Compound  Space group  Theory  Remark  Result
VCu  P21/m  PBEsol  -  unit-cell volume (Z = 20) 485.6 Å³; volume per atom 12.14 Å³
LaCr2P2  I4/mmm  r2SCAN  doubtful  unit-cell volume 177.6 Å³; number of atoms in the cell 10
CeS2  Fm-3m  r2SCAN  -  unit-cell volume 281.2 Å³; number of atoms in the cell 12
Cs2La2AsS2  R-3m  r2SCAN+rVV10  -  unit-cell volume (hexagonal axes) 812.3 Å³; number of formula units Z 3
Y6Ni2Ga  Immm  PBE  -  unit-cell volume (Z = 4) 891.7 Å³
strontium monogermanide  P212121  r2SCAN  -  unit-cell volume 457.4 Å³; number of atoms in the cell 16
NbW2  Fmmm  MACE-MPA-0 (machine-learned potential)  -  unit-cell volume (12 atoms) 200.5 Å³
indium  P63/mmc  PBE+D3  -  unit-cell volume (2 atoms) 53.59 Å³; volume per atom 26.80 Å³
Tl2GeClBr5  I4mm  r2SCAN  -  unit-cell volume (Z = 2) 539.3 Å³
InGa5P6  R3  PBEsol  -  unit-cell volume (hexagonal axes) 752.0 Å³; number of formula units Z 3
hexagonal cadmium sulfide  -  Stillinger-Weber (force field)  -  unit-cell volume 99.33 Å³; number of formula units Z 2; volume per atom 24.83 Å³
Ti2CO  R-3m  MACE-MPA-0 (machine-learned potential)  -  unit-cell volume (hexagonal axes, 12 atoms) 121.4 Å³
TiP-type zirconium monoarsenide  P63/mmc  LDA  -  unit-cell volume (8 atoms) 156.5 Å³; volume per atom 19.56 Å³
TiMnAs2  P-3m1  r2SCAN  -  unit-cell volume 69.76 Å³; number of formula units Z 1
LiO8  C2  PBEsol  -  unit-cell volume 184.9 Å³; number of atoms in the cell 18
SnSi3Ge4  P-43m  PBE+rVV10L  -  unit-cell volume 189.5 Å³; number of atoms in the cell 8
Np2Rh3Pt3  Pmmm  r2SCAN  -  unit-cell volume 136.0 Å³; number of formula units Z 1
TiSnTe  P4/nmm  r2SCAN+rVV10  -  unit-cell volume (6 atoms) 133.7 Å³
VMnFeGa  F-43m  PET-OMat-S (machine-learned potential)  -  unit-cell volume (16 atoms) 192.1 Å³
MgAu2SnSe3Te  Cm  sX-LDA  -  unit-cell volume (Z = 2) 436.0 Å³
Pt5Al6  Immm  PET-OMat-S (machine-learned potential)  -  unit-cell volume (22 atoms) 338.5 Å³
TiMoTaC3  P3m1  PET-OMat-S (machine-learned potential)  -  unit-cell volume 63.74 Å³; number of formula units Z 1
chalcopyrite zinc silicon phosphide  I-42d  optB88-vdW  -  unit-cell volume 316.1 Å³; number of formula units Z 4; volume per atom 19.75 Å³
L21 ZrPd2In  -  HSE12  -  unit-cell volume (16 atoms) 283.6 Å³
CdZn4S5  R3m  PBEsol  -  unit-cell volume (hexagonal axes) 609.2 Å³; number of formula units Z 3
In2Ga2As3Sb  R3m  PBEsol  -  unit-cell volume (hexagonal axes) 646.3 Å³; number of formula units Z 3
NaLiSeO4  I-4  SevenNet-0 (machine-learned potential)  -  unit-cell volume (14 atoms) 218.1 Å³
NaNbWO6  Imma  PBEsol  -  unit-cell volume (Z = 4) 555.7 Å³
Pt3Mg  Pm-3m  HSE06  -  unit-cell volume 60.16 Å³; number of formula units Z 1
Zn3S2F2  C2  r2SCAN+rVV10  -  unit-cell volume 455.6 Å³; number of atoms in the cell 28; volume per atom 16.27 Å³
MnFeCo  I4mm  PBEsol  doubtful  unit-cell volume 61.19 Å³; number of atoms in the cell 6; volume per atom 10.20 Å³
BiScS3  Pnma  r2SCAN  -  unit-cell volume 450.6 Å³; number of formula units Z 4; volume per atom 22.53 Å³